Computed values

hybrid DFT (HSE06) run on Au2CdHfSe2Te2 (Fmm2, orthorhombic) finished: unit-cell volume (32 atoms) = 962.2 Å³, volume per atom = 30.07 Å³
DFT (r2SCAN) run on Sc3Mg (P6_3/mmc, hexagonal) finished: unit-cell volume = 194.2 Å³, number of atoms in the cell = 8
DFT-PBEsol run on K2Bi4S7 (C2/c, monoclinic) finished: unit-cell volume (52 atoms) = 1464 Å³
hybrid DFT (HSE06) run on CaMnSiCO6 (R3, rhombohedral) finished: unit-cell volume (hexagonal axes) = 365.6 Å³, number of formula units Z = 3
DFT (r2SCAN) run on ScVO3 (Pnma, orthorhombic) finished: unit-cell volume (Z = 4) = 205.0 Å³
rev-vdW-DF2 run on Cu3Au-type Pt3Cd finished: unit-cell volume (Z = 1) = 65.33 Å³, volume per atom = 16.33 Å³
DFT (LDA) run on TlKF2 (R-3m, rhombohedral) finished: unit-cell volume (hexagonal axes) = 220.0 Å³, number of formula units Z = 3
r2SCANh run on YScO3 (Pnma, orthorhombic) finished: unit-cell volume = 243.8 Å³, number of atoms in the cell = 20
DFT (LDA) run on KAs4N3O6 (P6/mmm, hexagonal) finished: unit-cell volume = 214.9 Å³, number of atoms in the cell = 14
hybrid DFT (HSE06) run on Pd3WS3Se2 (Cm, monoclinic) finished: unit-cell volume = 339.6 Å³, number of formula units Z = 2
DFT (r2SCAN) run on Y2Rh3Cu (R-3m, rhombohedral) finished: unit-cell volume (hexagonal axes, 18 atoms) = 309.8 Å³, volume per atom = 17.21 Å³
DFT-PBE run on CaZnO2 (P3m1) finished: unit-cell volume = 120.9 Å³, number of atoms in the cell = 8
DFT (r2SCAN) run on Zr4SnC2Sb (P-6m2, hexagonal) finished: unit-cell volume = 144.5 Å³, number of atoms in the cell = 8
hybrid DFT (HSE06) run on Hf2ZrO6 (Pbcn, orthorhombic) finished: unit-cell volume (36 atoms) = 443.2 Å³
PET-OMat-S (machine-learned potential) run on CuIr (P4/mmm, tetragonal) finished: unit-cell volume = 26.72 Å³, number of atoms in the cell = 2, volume per atom = 13.36 Å³
HSE06+D3 run on C6H6N4 (P-1, triclinic) finished: unit-cell volume (Z = 1) = 155.7 Å³
DFT (LDA) run on YPtNi (Imma, orthorhombic) finished: unit-cell volume = 191.4 Å³, number of atoms in the cell = 12, volume per atom = 15.95 Å³
DFT-PBE run on Ge4SiC3 (Pmm2, orthorhombic) finished: unit-cell volume (Z = 1) = 118.4 Å³
r2SCAN+rVV10 run on KInTe2 (I4/mcm, tetragonal) finished: unit-cell volume = 545.4 Å³, number of atoms in the cell = 16, volume per atom = 34.09 Å³
DFT (r2SCAN) run on B1 HfN finished: unit-cell volume (8 atoms) = 92.64 Å³, volume per atom = 11.58 Å³
hybrid DFT (HSE06) run on CoNi2Zn3 (P4/mmm) finished: unit-cell volume (Z = 1) = 70.11 Å³
DFT (r2SCAN) run on Pb2Cl5F (I4mm, tetragonal) finished: unit-cell volume = 561.3 Å³, number of atoms in the cell = 16
DFT (r2SCAN) run on DySCl (P2_1/c, monoclinic) finished: unit-cell volume = 294.1 Å³, number of atoms in the cell = 12
DFT (r2SCAN) run on LaPt5Ge (R-3m, rhombohedral) finished: unit-cell volume (hexagonal axes, Z = 6) = 756.8 Å³, volume per atom = 18.02 Å³
HSE06+D3 run on ReSeTe (P-1, triclinic) finished: unit-cell volume = 278.0 Å³, number of formula units Z = 4
CHGNet 0.3.0 (machine-learned potential) run on cubic elpasolite Rb2KVF6 finished: unit-cell volume = 744.0 Å³, number of atoms in the cell = 40, volume per atom = 18.60 Å³
EAM (force field) run on NiAg3 (I4/mmm, tetragonal) finished: unit-cell volume = 126.8 Å³, number of formula units Z = 2, volume per atom = 15.85 Å³
PET-MAD-S 1.6 (machine-learned potential) run on ordered In0.5Al0.5Sb (R3m, rhombohedral) finished: unit-cell volume (hexagonal axes, 12 atoms) = 385.6 Å³
DFT (r2SCAN) run on KCaRu4P4 (P4/mmm, tetragonal) finished: unit-cell volume = 181.0 Å³, number of atoms in the cell = 10
r2SCAN+U run on ZnCr(BO3)2 (R-3) finished: unit-cell volume (hexagonal axes) = 264.0 Å³, number of formula units Z = 3
revPBE+D3(BJ) run on alpha′-Ag3In (Pm-3m) finished: unit-cell volume = 70.08 Å³, number of atoms in the cell = 4
PET-OMat-S (machine-learned potential) run on SnGe3Si2N8 (Pm, monoclinic) finished: unit-cell volume = 175.7 Å³, number of formula units Z = 1